{"compound": "iron tin germanide Fe2SnGe", "space_group": "P-6m2", "method": "LAK", "remark": "another spin order may be lower", "total magnetic moment [μB/formula unit]": 4.73}
{"compound": "cesium manganese neptunium selenide Cs2MnNp2Se6", "space_group": "C2/m", "method": "r2SCAN+rVV10", "total magnetic moment [μB per formula unit]": 0.00}
{"compound": "sarcopside ferrous orthophosphate", "method": "r2SCAN+U", "remark": "the magnetic order is undecided", "net magnetic moment per formula unit [μB]": 4.00}
{"compound": "zirconium beryllium sulfide Zr2Be2S", "space_group": "P-6m2", "method": "r2SCAN meta-GGA", "net moment [μB per formula unit]": 0.00}